HfVNi2Ge2 (Pmm2), 1 + 1 superlattice by DFT (r2SCAN) (remark: doubtful: two programs disagree under PBEsol) -> k (589 nm) 2.705